First-principles data

crystal & space group & theory & remark & result \\
\hline
La1 Rh2 Zn3 & P6/mmm & DFT-r2SCAN & - & cell volume (6 atoms) 104.7 Å³ \\
Br6 Tl2 Zr1 & R$\bar{3}$ & rVV10 & - & cell volume (hexagonal axes) 873.7 Å³; number of formula units Z 3; volume per atom 32.36 Å³ \\
Cl6 Ge1 Tl1 Y1 & P312 & DFT-r2SCAN & - & cell volume (9 atoms) 286.0 Å³ \\
RuCuAl2 & P4/mmm & DFT (LDA) & - & cell volume 51.02 Å³; number of formula units Z 1; volume per atom 12.75 Å³ \\
Tl$_3$AsSe$_3$ (thallium arsenic selenide) & R3m & PET-MAD-S 1.6 (machine-learned potential) & - & cell volume (hexagonal axes, Z = 3) 640.0 Å³ \\
Cu2 Sc3 Zr1 & P4/mmm & SG4 & - & cell volume 112.4 Å³; number of atoms in the cell 6 \\
MnPaSe3 & Cmcm & DFT-r2SCAN & - & cell volume (Z = 4) 463.2 Å³ \\
Al1 La1 Pd1 & P$\bar{6}$m2 & optB88-vdW & - & cell volume (Z = 1) 71.49 Å³ \\
InAlN2 & Pna21 & DFT-r2SCAN & - & cell volume 203.6 Å³; number of atoms in the cell 16; volume per atom 12.73 Å³ \\
α-diarsenic tritelluride & - & vdW-DF2 & - & cell volume 696.2 Å³; number of formula units Z 4; volume per atom 34.81 Å³ \\
Co6 Ge4 Pd1 & P3m1 & DFT-HSE06 & doubtful & cell volume 146.6 Å³; number of atoms in the cell 11 \\
AuPd4 & R-3m & PW91 & - & cell volume (hexagonal axes, 15 atoms) 238.1 Å³ \\